Pt4Co in I4/mmm, #139, +1.6% equibiaxial strain in (001)
functional: r2SCAN-L
average volume per atom: 15.0 Å³/atom